Sc2HfCu in P4/mmm / vdW-DF-cx / unit cell volume (4 atoms) 77.66 Å³
PZO in Pnma / GGA-PBE / conventional cell volume 286.4 Å³ / number of formula units Z 4
BC2N in P2221 / PW91 / conventional cell volume 48.06 Å³ / number of atoms in the cell 8 / volume per atom 6.007 Å³
LuBiSeS2 in R3m / optB86b-vdW / unit cell volume (hexagonal axes, 15 atoms) 383.1 Å³ / volume per atom 25.54 Å³
YScP2O8 in I-4m2 / PET-OMAD-S (machine-learned potential) / volume of the conventional unit cell (Z = 2) 268.9 Å³
UIrSi in Pnma / r2SCAN+rVV10 / conventional cell volume (12 atoms) 217.6 Å³
SrSbS2F in P4/nmm / r2SCAN+rVV10 / volume of the conventional unit cell 216.5 Å³ / number of atoms in the cell 10
Cu2RuO5 in P-1 / r²SCAN / conventional cell volume (16 atoms) 166.9 Å³ / volume per atom 10.43 Å³